crystal	symmetry	method	result
orthorhombic TaSe2F	Imma, no. 74	PBEsol	volume of the conventional unit cell 405.4 Å³; number of formula units Z 4; volume per atom 25.34 Å³
monoclinic LiCdInO3	P2_1/m, no. 11	r2SCAN	volume of the conventional unit cell 144.0 Å³; number of formula units Z 2
orthorhombic Mn2GeO5	Cmc2_1, no. 36	PBE+U	volume of the conventional unit cell 349.4 Å³; number of atoms in the cell 32
Zr2Ni3	Fdd2	r2SCAN	volume of the conventional unit cell 601.6 Å³; number of formula units Z 8; volume per atom 15.04 Å³
rhombohedral Hf2AlN	R3m, no. 160	PBEsol	volume of the conventional unit cell (hexagonal axes, Z = 3) 184.7 Å³
orthorhombic LaScSe2O2	Aea2, no. 41	HISS	volume of the conventional unit cell 446.0 Å³; number of atoms in the cell 24; volume per atom 18.58 Å³
tetragonal ZrSnTe	P4/nmm, no. 129	PBE	volume of the conventional unit cell (6 atoms) 148.3 Å³
monoclinic Sr7Cu16TiO24	Cm, no. 8	r2SCAN	volume of the conventional unit cell 1239 Å³; number of formula units Z 2
trigonal ScZn2	P-3m1, no. 164	PBEsol	volume of the conventional unit cell (Z = 2) 98.18 Å³; volume per atom 16.36 Å³
orthorhombic LaGa3O3	Pmma, no. 51	r2SCAN	volume of the conventional unit cell 249.5 Å³; number of formula units Z 2; volume per atom 17.82 Å³
hexagonal Nb5C6	P6_3/mcm, no. 193	PBEsol	volume of the conventional unit cell (Z = 2) 257.9 Å³
BeH2	I-42d	optPBE-vdW	volume of the conventional unit cell 100.5 Å³; number of atoms in the cell 12
tetragonal VIr2Zn	P4/mmm, no. 123	AM05	volume of the conventional unit cell (Z = 1) 53.82 Å³
orthorhombic TiTaCo	Fmmm, no. 69	r2SCAN	volume of the conventional unit cell (24 atoms) 359.0 Å³
ilmenite-type ZnSiO3	-	PET-OMAD-S (machine-learned potential)	volume of the conventional unit cell (hexagonal axes, Z = 6) 270.3 Å³
tetragonal LaCoPdSi2	I-4m2, no. 119	r2SCAN	volume of the conventional unit cell (10 atoms) 174.3 Å³; volume per atom 17.43 Å³
MgHg2ZnS4	P3m1	PBEsol	volume of the conventional unit cell (8 atoms) 184.5 Å³
cubic ScSn2TaO6	Fm-3m, no. 225	PBEsol	volume of the conventional unit cell (Z = 4) 527.3 Å³; volume per atom 13.18 Å³
tetragonal Fe2Ni	I4/mmm, no. 139	PBE	volume of the conventional unit cell (6 atoms) 68.68 Å³
anatase TiO2	I41/amd	PET-OMat-S (machine-learned potential)	volume of the conventional unit cell (12 atoms) 140.7 Å³
trigonal CaSn2Se3	P-3m1, no. 164	PBEsol	volume of the conventional unit cell (6 atoms) 158.5 Å³
orthorhombic La3Rh5B3	Pmm2, no. 25	r2SCAN	volume of the conventional unit cell (11 atoms) 187.9 Å³; volume per atom 17.08 Å³
monoclinic Na3AsF6	C2/m, no. 12	r2SCAN	volume of the conventional unit cell 571.2 Å³; number of formula units Z 4
monoclinic Au4AgPd	C2/m, no. 12	PET-MAD-S 1.6 (machine-learned potential)	volume of the conventional unit cell 207.2 Å³; number of formula units Z 2; volume per atom 17.26 Å³
Fe4PtPd2Ni3	P4mm	PBEsol	volume of the conventional unit cell 122.0 Å³; number of atoms in the cell 10; volume per atom 12.20 Å³
HfTaAs2	P-6m2	r²SCAN+rVV10	volume of the conventional unit cell (4 atoms) 73.68 Å³; volume per atom 18.42 Å³
orthorhombic Zr4Mn3Fe3Co2	Amm2, no. 38	r2SCAN	volume of the conventional unit cell 366.7 Å³; number of formula units Z 2; volume per atom 15.28 Å³
trigonal Li4BeGeSi2	P3m1, no. 156	r2SCAN	volume of the conventional unit cell (Z = 1) 124.5 Å³
tetragonal In2GaP3	I-4m2, no. 119	r2SCAN	volume of the conventional unit cell 285.8 Å³; number of atoms in the cell 12
tetragonal Ba2TiSnO6	P4/mmm, no. 123	LDA	volume of the conventional unit cell 130.8 Å³; number of formula units Z 1; volume per atom 13.08 Å³
triclinic NaSi2O4(OH)	P1, no. 1	r2SCAN	volume of the conventional unit cell (9 atoms) 117.0 Å³; volume per atom 13.00 Å³
LaMnSbO6	P312	PET-OMat-S (machine-learned potential)	volume of the conventional unit cell 122.3 Å³; number of atoms in the cell 9